| Compound | Space group | Theory | Result |
|---|---|---|---|
| TaNi15Sb4 | P4/mmm | r2SCAN | number of 5d electrons per tantalum atom in filled states 4.1; tantalum 5d band centre (filled states only, Fermi level at zero) -3.85 eV; number of 3d electrons per nickel atom in filled states 8.9; nickel 3d band centre (filled states only, Fermi level at zero) -2.17 eV; number of 5s electrons per antimony atom in filled states 1.6; antimony 5s band centre (filled states only, Fermi level at zero) -11.11 eV |
| MnOSe | Pnma, orthorhombic | r2SCAN+rVV10 | mean vibrational frequency 280 1/cm; Debye characteristic temperature from the first moment of the phonon spectrum 537 K; width of the largest phonon bandgap 55 1/cm; zero-point energy (ZPE) 52.1 meV/atom; specific heat at constant volume at 298 K 0.420 kJ/(kg K) |